- CsLiSc2S4 (R-3m): r2SCAN+rVV10 magnetic moment 0.00 μB/formula unit
- C2PaPr (R-3m, no. 166): HSE06 (remark: 4f moments left out) magnetic moment 0.00 μB/formula unit
- O12Rb2SrV4 (P4/mmm, no. 123): r2SCAN+rVV10 magnetic moment 0.00 μB per formula unit
- Au2NiPt (P2/m, no. 10): r2SCAN (remark: another spin order may be lower) magnetic moment per formula unit 1.08 μB
- Ag2GeHgS3Te (Cm, no. 8): HSE06 net magnetic moment 0.00 μB per formula unit
- F7KMn2 (C2/c, no. 15): PBE magnetic moment per formula unit 8.0 μB
- Cl2Co2O4Sr3 (I4/mmm, no. 139): r2SCAN+U total spin moment per formula unit 0.00 μB
- S5SeSn2V (P3m1, no. 156): PBEsol (remark: another spin order may be lower) net magnetic moment per formula unit 1.03 μB
- CoNaO4Sn (P21/c, no. 14): r2SCAN net magnetic moment 0.00 μB per formula unit
- La2CoGeSb (P4/nmm): r2SCAN (remark: the magnetic order is undecided) net moment 1.78 μB/formula unit
- Cs4MoRe2O12 (I-42d): r2SCAN magnetic moment per formula unit 0.00 μB
- Nb15VMn16 (Fm-3m): r2SCAN total spin moment per formula unit 0.00 μB
- Pd2CuBe (Fm-3m): PBEsol total spin moment 0.00 μB per formula unit
- IPr2Zn2 (P-6m2, no. 187): r2SCAN+rVV10 (remark: 4f moments left out; the magnetic order is undecided) net magnetic moment per formula unit 0.00 μB
- Co3Mn8Nb (P3m1, no. 156): LDA (remark: another spin order may be lower) total spin moment 2.95 μB/formula unit
- Te3Y2 (Fddd, no. 70): r2SCAN net magnetic moment 0.00 μB/formula unit
- Mn4O8V (C2/m, no. 12): PBE+U (remark: another spin order may be lower) total spin moment per formula unit 17.00 μB
- Cd8Mg8OSe12Te3 (C2, no. 5): HSEsol magnetic moment per formula unit 0.00 μB
- GeNi6P2 (P-62c, no. 190): LDA net moment 0.00 μB per formula unit
- Na2O4RbV (Pmn21, no. 31): r2SCAN magnetic moment 0.00 μB per formula unit
- Al3BeZr2 (P63/mmc, no. 194): r2SCAN total magnetic moment 0.00 μB/formula unit
- Na6Fe3(PO4)4 (P-1): r2SCAN+U (remark: the magnetic order is undecided) net magnetic moment 4.00 μB per formula unit
- FeNbO6Pb2 (Pmm2, no. 25): r2SCAN (remark: another spin order may be lower) net moment per formula unit 5.02 μB
- SrMnO2 (I-42d): r2SCAN+U net moment 0.00 μB per formula unit